Crystal & Space group & System & Functional & Result & experimental value \\
\hline
γ-Si$_3$N$_4$ & Fd$\bar{3}$m & biaxially strained by -1.5% in the (111) plane & TM & strong optical absorption onset E$_{onset}$ at 10 μm⁻¹ 5.992 eV; reflectance (589 nm) 15.70 %; optical constant n at 589 nm 2.312; 589 nm extinction coefficient 0.000; optical constant n at 193 nm 2.974; 193 nm extinction coefficient 0.294 & unstrained Si3N4 (amorphous): refractive index = 2 (transparent range) \\
Ni2In-type BaF$_2$ & - & P = 8 GPa & GGA-PBEsol & strong optical absorption onset E$_{onset}$ at 10 μm⁻¹ 7.222 eV; reflectance (589 nm) 7.610 %; optical constant n at 589 nm 1.762; 589 nm extinction coefficient 0.000; optical constant n at 193 nm 2.034; 193 nm extinction coefficient 0.000 & BaF2 (phase not stated) at ambient pressure: refractive index = 1.4741 (cubic) \\
Mn1 O2 S1 Se1 Sr2 Zn1 & P3m1 & SL with (m, n) = (1, 1) & r²SCAN & strong optical absorption onset E$_{onset}$ at 10 μm⁻¹ 3.907 eV; reflectance (589 nm) 15.66 %; optical constant n at 589 nm 2.309; 589 nm extinction coefficient 0.043; optical constant n at 193 nm 2.343; 193 nm extinction coefficient 1.288 & - \\
Ba1 H1 Mg1 N1 & P6$_3$mc & - & HSE06 & strong optical absorption onset E$_{onset}$ at 10 μm⁻¹ 3.059 eV; reflectance (589 nm) 18.33 %; optical constant n at 589 nm 2.497; 589 nm extinction coefficient 0.000; optical constant n at 193 nm 1.821; 193 nm extinction coefficient 1.246 & - \\
Al4 In2 P1 Sb5 & P3m1 & same cell size and shape as In$_2$Ga$_4$PSb$_5$ & HSE06 & strong optical absorption onset E$_{onset}$ at 10 μm⁻¹ 2.556 eV; reflectance (589 nm) 33.62 %; optical constant n at 589 nm 3.749; 589 nm extinction coefficient 0.196; optical constant n at 193 nm 1.027; 193 nm extinction coefficient 2.492 & - \\
Cu2 S4 Si1 Sr1 & I$\bar{4}$2m & - & evGW@r²SCAN & strong optical absorption onset E$_{onset}$ at 10 μm⁻¹ 3.642 eV; reflectance (589 nm) 19.00 %; optical constant n at 589 nm 2.545; 589 nm extinction coefficient 0.000; optical constant n at 193 nm 2.591; 193 nm extinction coefficient 1.031 & - \\
AlGaS2Te & Imm2 & 1 + 1 superlattice & HSE06 & strong optical absorption onset E$_{onset}$ at 10 μm⁻¹ 3.605 eV; reflectance (589 nm) 18.04 %; optical constant n at 589 nm 2.477; 589 nm extinction coefficient 0.000; optical constant n at 193 nm 2.603; 193 nm extinction coefficient 1.834 & - \\
F4 Ge1 & I$\bar{4}$3m & P = 2 GPa & DD-r²SCANH & strong optical absorption onset E$_{onset}$ at 10 μm⁻¹ 12.47 eV; reflectance (589 nm) 1.918 %; optical constant n at 589 nm 1.321; 589 nm extinction coefficient 0.000; optical constant n at 193 nm 1.351; 193 nm extinction coefficient 0.000 & - \\
BaPb2O3 & C2/c & at 2 GPa & HSE06 & strong optical absorption onset E$_{onset}$ at 10 μm⁻¹ 3.224 eV; reflectance (589 nm) 17.53 %; optical constant n at 589 nm 2.441; 589 nm extinction coefficient 0.000; optical constant n at 193 nm 1.866; 193 nm extinction coefficient 1.411 & - \\
SrMgO4 & C2 & - & TASK & strong optical absorption onset E$_{onset}$ at 10 μm⁻¹ 5.086 eV; reflectance (589 nm) 6.308 %; optical constant n at 589 nm 1.671; 589 nm extinction coefficient 0.000; optical constant n at 193 nm 1.637; 193 nm extinction coefficient 0.125 & - \\
Al2 Bi1 La1 O6 & P$\bar{3}$m1 & same cell size and shape as LaYAl$_2$O$_6$ & r²SCAN & strong optical absorption onset E$_{onset}$ at 10 μm⁻¹ 4.393 eV; reflectance (589 nm) 13.36 %; optical constant n at 589 nm 2.152; 589 nm extinction coefficient 0.000; optical constant n at 193 nm 2.396; 193 nm extinction coefficient 0.694 & - \\
Al1 In1 Ir2 Mg2 Ti2 & P$\bar{4}$m2 & biaxially strained by -1% in the (001) plane & HSE06 & strong optical absorption onset E$_{onset}$ at 10 μm⁻¹ 1.926 eV; reflectance (589 nm) 49.48 %; optical constant n at 589 nm 5.535; 589 nm extinction coefficient 1.059; optical constant n at 193 nm 2.048; 193 nm extinction coefficient 2.653 & - \\
Si2As2O & Cmc21 & - & B3LYP & strong optical absorption onset E$_{onset}$ at 10 μm⁻¹ 3.549 eV; reflectance (589 nm) 23.20 %; optical constant n at 589 nm 2.858; 589 nm extinction coefficient 0.000; optical constant n at 193 nm 2.319; 193 nm extinction coefficient 2.243 & - \\
andalusite (Al$_2$SiO$_5$) & - & - & evGW@r²SCAN & strong optical absorption onset E$_{onset}$ at 10 μm⁻¹ 10.13 eV; reflectance (589 nm) 4.424 %; optical constant n at 589 nm 1.533; 589 nm extinction coefficient 0.000; optical constant n at 193 nm 1.608; 193 nm extinction coefficient 0.000 & refractive index = 1.639 (andalusite, at 589 nm, mean over directions) \\
HgBrI & Cmc21 & at 4 GPa & LDA & strong optical absorption onset E$_{onset}$ at 10 μm⁻¹ 2.054 eV; reflectance (589 nm) 35.36 %; optical constant n at 589 nm 3.840; 589 nm extinction coefficient 0.581; optical constant n at 193 nm 1.970; 193 nm extinction coefficient 1.514 & - \\
Ge1 K1 Rh1 S4 & Imma & - & r²SCAN & strong optical absorption onset E$_{onset}$ at 10 μm⁻¹ 1.774 eV; reflectance (589 nm) 36.24 %; optical constant n at 589 nm 3.800; 589 nm extinction coefficient 0.894; optical constant n at 193 nm 1.727; 193 nm extinction coefficient 1.771 & - \\
F5 Na1 & I4$_1$/amd & P = 10 GPa & evGW0@PBEsol & strong optical absorption onset E$_{onset}$ at 10 μm⁻¹ 1.781 eV; reflectance (589 nm) 73.56 %; optical constant n at 589 nm 6.421; 589 nm extinction coefficient 6.486; optical constant n at 193 nm 0.273; 193 nm extinction coefficient 0.490 & - \\
O2 P1 & Im$\bar{3}$ & - & rev-vdW-DF2 & strong optical absorption onset E$_{onset}$ at 10 μm⁻¹ 3.880 eV; reflectance (589 nm) 11.96 %; optical constant n at 589 nm 2.057; 589 nm extinction coefficient 0.000; optical constant n at 193 nm 1.848; 193 nm extinction coefficient 0.373 & - \\
KAuO2 & C2/m & - & r²SCAN+rVV10 & strong optical absorption onset E$_{onset}$ at 10 μm⁻¹ 3.234 eV; reflectance (589 nm) 15.99 %; optical constant n at 589 nm 2.332; 589 nm extinction coefficient 0.035; optical constant n at 193 nm 2.019; 193 nm extinction coefficient 1.172 & - \\
CdZnSSe & P63mc & on the lattice of MgZnSSe & GGA-PBEsol & strong optical absorption onset E$_{onset}$ at 10 μm⁻¹ 2.899 eV; reflectance (589 nm) 23.45 %; optical constant n at 589 nm 2.854; 589 nm extinction coefficient 0.244; optical constant n at 193 nm 2.179; 193 nm extinction coefficient 1.903 & - \\
Bi1 Mg1 N4 Sb1 Zn1 & Pc & biaxially strained by -1% in the (001) plane & r²SCAN & strong optical absorption onset E$_{onset}$ at 10 μm⁻¹ 1.937 eV; reflectance (589 nm) 34.82 %; optical constant n at 589 nm 3.616; 589 nm extinction coefficient 0.940; optical constant n at 193 nm 2.156; 193 nm extinction coefficient 1.358 & - \\
Bi1 O3 Sr1 & C2/m & - & mBJ & strong optical absorption onset E$_{onset}$ at 10 μm⁻¹ 1.528 eV; reflectance (589 nm) 23.06 %; optical constant n at 589 nm 1.300; 589 nm extinction coefficient 1.212; optical constant n at 193 nm 2.124; 193 nm extinction coefficient 0.766 & - \\
InSbSSe2 & P3m1 & +1% uniaxial strain along [11-20], other dimensions held & r²SCAN+rVV10 & strong optical absorption onset E$_{onset}$ at 10 μm⁻¹ 1.752 eV; reflectance (589 nm) 48.19 %; optical constant n at 589 nm 4.585; 589 nm extinction coefficient 2.051; optical constant n at 193 nm 1.083; 193 nm extinction coefficient 1.605 & - \\
cubic SrTiO$_3$ & Pm$\bar{3}$m & strained +4.5% in shear between [001] and [110] & SOGGA11-X & strong optical absorption onset E$_{onset}$ at 10 μm⁻¹ 6.012 eV; reflectance (589 nm) 12.03 %; optical constant n at 589 nm 2.062; 589 nm extinction coefficient 0.000; optical constant n at 193 nm 2.818; 193 nm extinction coefficient 0.440 & unstrained SrTiO3 (cubic, Pm-3m): refractive index = 2.41 (298 K) \\
Cl3 Ge1 & R$\bar{3}$ & P = 3 GPa & evGW0@r²SCAN & strong optical absorption onset E$_{onset}$ at 10 μm⁻¹ 6.905 eV; 589 nm extinction coefficient 0.000 & - \\